DFT results

| Crystal | Symmetry | Method | Formation energy [eV/atom] |
|---|---|---|---|
| YBi3 | Pmm2 | r2SCAN+rVV10 | -0.49 |
| PbSn2GeBr8 | P2/m, monoclinic | r2SCAN+rVV10 | -0.77 |
| LaPt2B | P6222, hexagonal | DFT (r2SCAN) | -1.00 |
| PdCuZnAl | P4mm, tetragonal | MS-PBEl | -0.50 |
| Zr2WCr3 | R-3m, rhombohedral | TM | 0.00 |
| Nb2WGe2 | P4/mbm, tetragonal | DFT-PBEsol | -0.28 |
| Tl2CrF6 | P-3m1, trigonal | r2SCAN+U | -2.44 |
| TaRe3Be8 | P3m1, trigonal | DFT (r2SCAN) | -0.43 |